Calculated properties

At the r2SCAN+U level, HoYCr2O8 (F222) shows a nearest neighbours (Cr–O) of 1.69 Å, a nearest neighbours (Ho–O) of 2.29 Å and a nearest neighbours (Y–O) of 2.30 Å.
At the r²SCAN level, WNi6Sb (Pmm2) shows a nearest neighbours (Ni–Ni) of 2.47 Å, a nearest neighbours (W–Ni) of 2.53 Å and a nearest neighbours (Ni–Sb) of 2.56 Å.
According to r²SCAN, LuBiO4 (I4_1/a) has a nearest neighbours (Bi–O) of 2.04 Å and a nearest neighbours (Lu–O) of 2.26 Å.
According to r²SCAN, HfZr3O (Pm-3m) has a nearest neighbours (Zr–O) of 2.27 Å and a nearest neighbours (Hf–Zr) of 3.21 Å.
At the r²SCAN level, ScRh2PdB (P4/mmm) shows a nearest neighbours (Pd–B) of 2.06 Å, a nearest neighbours (Rh–B) of 2.06 Å and a nearest neighbours (Sc–Pd) of 2.91 Å.
According to r²SCAN, Sr7Ru4O19 (C2/m) has a nearest neighbours (Ru–O) of 1.80 Å and a nearest neighbours (Sr–O) of 2.50 Å.
At the r2SCAN+U+rVV10 level, molybdenum oxytribromide (P2_1/c) shows a nearest neighbours (Mo–O) of 1.72 Å and a nearest neighbours (Mo–Br) of 2.44 Å.
According to r²SCAN, Ca2Zn2As3 (C2/m) has a nearest neighbours (As–As) of 2.49 Å, a nearest neighbours (Zn–As) of 2.50 Å and a nearest neighbours (Ca–As) of 2.95 Å.
According to r2SCAN+rVV10, MnTe (F-43m) has a nearest neighbours (Mn–Te) of 2.72 Å.
According to r²SCAN, Mg2Pt (Pnma) has a nearest neighbours (Mg–Pt) of 2.61 Å.
According to r²SCAN, rhombohedral potassium niobate (R3m) has a nearest neighbours (Nb–O) of 1.89 Å and a nearest neighbours (K–O) of 2.76 Å.
At the r2SCAN+U level, SrV3O7 (Pnma) shows a nearest neighbours (V–O) of 1.61 Å and a nearest neighbours (Sr–O) of 2.45 Å.
According to r²SCAN, Y6Fe2Au (Immm) has a nearest neighbours (Fe–Fe) of 2.17 Å, a nearest neighbours (Y–Fe) of 2.85 Å and a nearest neighbours (Y–Au) of 3.06 Å.
According to r²SCAN, Mn2Ir5AlB2 (P4/mbm) has a nearest neighbours (Ir–B) of 2.15 Å, a nearest neighbours (Ir–Al) of 2.55 Å and a nearest neighbours (Mn–B) of 2.60 Å.
According to r²SCAN, CaGe2NbO7 (C2) has a nearest neighbours (Ge–O) of 1.73 Å, a nearest neighbours (Nb–O) of 1.99 Å and a nearest neighbours (Ca–O) of 2.28 Å.
According to r2SCAN+rVV10, CeTe4Br6 (C2/m) has a nearest neighbours (Te–Te) of 2.71 Å and a nearest neighbours (Ce–Br) of 2.75 Å.